Calculated properties

r2SCAN+rVV10 gives S4SnU (C2/m) an electron mass (along b) of 1.6 m_e and an electron mass (at 24° from the normal to the ab plane) of 8.2 m_e.
DFT-r2SCAN predicts that Mo2O8PbSr (I-4m2) has an electron mass (in the ab plane) of 2.3 m_e and an electron mass (along c) of 1.6 m_e.
r2SCAN+rVV10 gives Ag2CdSnTe4 (I-42m) an electron mass (in the ab plane) of 0.047 m_e and an electron mass (along c) of 0.057 m_e.
DFT-r2SCAN predicts that Hf2ZrNi4Bi4 (I-42m) has an electron mass (in the ab plane) of 1.1 m_e and an electron mass (along c) of 0.54 m_e.
r2SCAN+rVV10 gives CoGd7I12 (P1) an electron mass (along [111]) of 18 m_e.
DFT-r2SCAN gives K2O6PaSb (P4/mmm) an electron mass (in the ab plane) of 1.6 m_e and an electron mass (along c) of 0.81 m_e.
r2SCAN+rVV10 predicts that Cl6Na2RbSb (R3) has an electron mass (in the ab plane) of 1.5 m_e and an electron mass (along c) of 2.7 m_e.
r2SCAN+rVV10 predicts that Br4InK2Na (P2/m) has an electron mass (along b) of 0.46 m_e, an electron mass (along c) of 0.51 m_e and an electron mass (normal to the bc plane) of 1.7 m_e.
r2SCAN+rVV10 predicts that C22H32S4 (P-1) has an electron mass (at 13° from the normal to the ac plane) of 2.3 m_e and an electron mass (at 12° from a) of 5.3 m_e.
DFT-r2SCAN predicts that Bi7O24SrTi6 (P1) has an electron mass (at 13° from the normal to the bc plane) of 1.4 m_e and an electron mass (at 13° from b) of 2.5 m_e.
r2SCAN+U+rVV10 predicts that F8In2Mn3 (C2/m) has an electron mass (at 2° from c) of 0.63 m_e, an electron mass (along b) of 1.2 m_e and an electron mass (at 2° from the normal to the bc plane) of 3.4 m_e.
r2SCAN+rVV10 gives Rb3Sc3Se8Zr (R-3m) an electron mass (in the ab plane) of 0.71 m_e and an electron mass (along c) of 1.4 m_e.
DFT-r2SCAN predicts that C2LiN4Yb (Pbcn) has an electron mass (along a) of 3.5 m_e, an electron mass (along b) of 13 m_e and an electron mass (along c) of 35 m_e.
DFT-r2SCAN gives Ce4US10 (I4/m) an electron mass (in the ab plane) of 23 m_e and an electron mass (along c) of 19 m_e.
r2SCAN+rVV10 gives Cl6SnZr (R-3) an electron mass (in the ab plane) of 0.97 m_e and an electron mass (along c) of 0.65 m_e.
r2SCAN+rVV10 gives C15H18ClNO2 (P-1) an electron mass (at 2° from a) of 2.2 m_e and an electron mass (at 3° from b) of 15 m_e.
r2SCAN+rVV10 predicts that Cs6Ho21S34Cl (C2/m) has an electron mass (at 11° from [101]) of 0.55 m_e, an electron mass (along b) of 0.62 m_e and an electron mass (at 9° from [10−1]) of 0.67 m_e.
r2SCAN+rVV10 predicts that C12H10Cl2CsN2O4 (P-1) has an electron mass (along a) of 0.61 m_e and an electron mass (along b) of 36 m_e.
r2SCAN+rVV10 gives MnGa2Te3S (P1) an electron mass (at 12° from [1−1−1]) of 0.47 m_e, an electron mass (at 5° from [111]) of 0.77 m_e and an electron mass (at 17° from [1−11]) of 0.84 m_e.
r2SCAN+rVV10 predicts that C26H38N2 (P-1) has an electron mass (at 14° from a) of 1.9 m_e and an electron mass (at 15° from [110]) of 3.0 m_e.
DFT-r2SCAN predicts that AlO8RbS2 (C2/m) has an electron mass (at 21° from [10−1]) of 0.55 m_e and an electron mass (across that direction) of 0.54 m_e.
r2SCAN+rVV10 gives Cs2MgPo2 (Ibam) an electron mass (along c) of 0.20 m_e, an electron mass (along a) of 0.22 m_e and an electron mass (along b) of 0.23 m_e.
r2SCAN+U gives Li3Mn2Cl7 (Cmc21) an electron mass (along b) of 2.5 m_e, an electron mass (along c) of 2.8 m_e and an electron mass (along a) of 25 m_e.
r2SCAN+U gives LiO7P2W (P21) an electron mass (at 4° from [101]) of 0.50 m_e, an electron mass (along b) of 0.52 m_e and an electron mass (at 17° from [10−1]) of 0.54 m_e.